CaCu2GeSe4 [I-42m]; r²SCAN shifted to the HSE06 gap; calculated energy difference ΔE (absorption onset minus band gap): 0.11 eV; E_onset (direct absorption, α = 10/μm): 2.42 eV; absorption coefficient at 589 nm from direct transitions: 3.5 per μm; ideal solar cell efficiency for a 0.5 μm thick absorber with direct absorption only: 23.4 %
Zr4AlC3 [P63/mmc]; DFT (r2SCAN); NN Zr–C separation: 2.25 Å; NN Zr–Al separation: 3.06 Å
Hf2NbB2 [P4/mbm]; DFT (r2SCAN); Nb quadrupolar coupling constant C_Q (absolute value): 61.7 MHz; Nb NQR frequency ν_NQR (highest line): 10.3 MHz; electric field gradient V_zz at B: 0.36 ×10²¹ V/m²; EFG asymmetry parameter η at the B site: 0.28; B quadrupolar coupling constant C_Q (absolute value): 0.349 MHz; B NQR frequency ν_NQR (highest line): 0.177 MHz
RbH3P2O6 [P-1]; DFT (r2SCAN); stiffness matrix element C11: 41.2 GPa; stiffness matrix element C12: 11.9 GPa; stiffness matrix element C13: 16.2 GPa; stiffness matrix element C22: 37.1 GPa; stiffness matrix element C23: 14.3 GPa; stiffness matrix element C33: 30.1 GPa
K10O3I4 [I4/mmm]; hybrid DFT (HSE06); calculated bandgap: 2.36 eV
LiN2HO6 [C2/c]; DFT (r2SCAN); NN H–O separation: 1.21 Å; NN N–O separation: 1.22 Å; NN Li–O separation: 2.07 Å
P63mc CdS(10-10) on P42/mnm TiO2(110); r²SCAN+rVV10 with HSE06 band edges; valence band lineup (CdS measured from TiO2): 1.40 eV; conduction band lineup (CdS measured from TiO2): 0.217 eV
MgMnO2 [R-3m]; r²SCAN+U; net magnetization: 0.00 μB/atom